DFT results

monoclinic Ba2 Ga1 Mg2 (C2/c, No. 15)
functional: DFT-r2SCAN
ε″ (interband, 0.5 eV): 40
ε″ (interband, 0.75 eV): 34
ε″ (interband, 1 eV): 35
ε″ (interband, 1.25 eV): 28
ε″ (interband, 1.5 eV): 23
ε″ (interband, 2 eV): 17